At the r2SCAN+rVV10 level, Hg2W3MoSe6S2 (#164) shows a conventional cell volume of 592.5 Å³ and a number of formula units Z of 2. According to PET-OMAD-S (machine-learned potential), BScN2 (#115) has a conventional cell volume of 38.22 Å³ and a number of formula units Z of 1. According to PBEsol, Rb2PtO2 (#71) has a conventional cell volume (10 atoms) of 177.7 Å³. At the r2SCAN+rVV10 level, TlCaBr3 (#63) shows a conventional cell volume (Z = 4) of 634.6 Å³ and a volume per atom of 31.73 Å³. At the r2SCAN+rVV10 level, NiMn2S3 (#193) shows a conventional cell volume (12 atoms) of 192.1 Å³ and a volume per atom of 16.01 Å³. According to r²SCAN, WTiSi2 (#99) has a conventional cell volume (Z = 1) of 57.26 Å³. According to r2SCAN+rVV10, rocksalt LaS has a conventional cell volume (Z = 4) of 201.8 Å³. According to r²SCAN, Sr3NiH2O3 (P4/mbm) has a conventional cell volume of 235.8 Å³ and a number of formula units Z of 2. According to optB88-vdW, MnSn2I6 (C2/m) has a conventional cell volume (Z = 2) of 645.5 Å³. At the r²SCAN level, Sc2Mg (#191) shows a conventional cell volume of 69.96 Å³, a number of formula units Z of 1 and a volume per atom of 23.32 Å³. According to PBE, CaRuO3 (#140) has a conventional cell volume of 234.4 Å³, a number of atoms in the cell of 20 and a volume per atom of 11.72 Å³. According to LDA, Cr2In (#139) has a conventional cell volume of 82.18 Å³ and a number of atoms in the cell of 6. According to SCAN, HfNbMo6 (#123) has a conventional cell volume of 130.0 Å³ and a number of formula units Z of 1. At the MACE-MPA-0 (machine-learned potential) level, Y2TaNbO8 (#3) shows a conventional cell volume of 152.6 Å³ and a number of atoms in the cell of 12. At the r²SCAN level, LiScCr2O8 (#119) shows a conventional cell volume of 275.8 Å³, a number of atoms in the cell of 24 and a volume per atom of 11.49 Å³. At the r²SCAN level, WRu2Zn (#123) shows a conventional cell volume of 56.45 Å³, a number of formula units Z of 1 and a volume per atom of 14.11 Å³.